Computed values

At the r²SCAN+DMFT at 600 K with a fixed double counting, paramagnetic level, tetragonal TiCo8 (I4/mmm) (double counting: fixed, bands: r2scan, kelvin: 600) shows a charge gap of the paramagnetic DMFT solution of 0.0 eV, a maximum persistent local magnetic moment along one axis in the paramagnetic state (DMFT) of 0.47 μB and a max. local √⟨m_z²⟩ (DMFT) of 1.58 μB. According to r2SCAN, orthorhombic Zr3ZnN (Cmcm) has an electric field gradient V_zz at Zn of 5.71 ×10²¹ V/m², an asymmetry parameter of the electric field gradient at Zn of 0.59, a Zn quadrupolar coupling magnitude of 16.9 MHz, a highest ν_NQR(Zn) of 4.77 MHz, an electric field gradient V_zz at N of -0.26 ×10²¹ V/m² and an asymmetry parameter of the electric field gradient at N of 0.04. At the r2SCAN level, hexagonal ReTc (P-6m2) shows an imaginary part of the interband dielectric function at 0.5 eV of 136, an imaginary part of the interband dielectric function at 0.75 eV of 68, an imaginary part of the interband dielectric function at 1 eV of 39, an imaginary part of the interband dielectric function at 1.25 eV of 29, an imaginary part of the interband dielectric function at 1.5 eV of 28 and an imaginary part of the interband dielectric function at 2 eV of 29. At the r²SCAN+U+rVV10 shifted to the HSE06 gap level, rhombohedral NiCo3O8 (R-3m) shows a refractive index in the long-wavelength limit of 2.91, an ε_∞ of 8.49, a n(589 nm) of 3.35, a long-wavelength birefringence of 0.716, a refractive-index anisotropy at 589 nm of 0.922 and an absorption threshold for vertical transitions at α = 1 μm⁻¹ of 2.41 eV. According to r²SCAN shifted to the HSE06 gap, RbTlO2 (R-3m) has a calculated offset of the absorption onset above the band gap of 0.53 eV, an absorption threshold for vertical transitions at α = 10 μm⁻¹ of 3.25 eV, a direct-transition absorption coefficient α(589 nm) of 0.00 per μm and an ideal solar cell efficiency for a 0.5 μm thick absorber with direct absorption only of 10.8 %. At the r²SCAN+rVV10 level, La3CuSiSe7 (P63) shows a 1D u_rms(La) at 298 K of 0.090 Å, a 1D u_rms(Cu) at 298 K of 0.123 Å, a 1D u_rms(Si) at 298 K of 0.089 Å and a 1D u_rms(Se) at 298 K of 0.093 Å. According to r2SCAN, CaMgZnF6 (P-31c) has a shear modulus G of 35.6 GPa, an elastic modulus (E) of 93.4 GPa, a Poisson ratio of 0.31, a mass per unit volume of 3.54 g/cc, an inverse volume compressibility of 81.1 GPa and a universal elastic anisotropy index of 0.84. At the r²SCAN+rVV10 level, monoclinic K3YbAt6 (C2) shows a site-projected magnetic moment of Yb of 0.60 μB.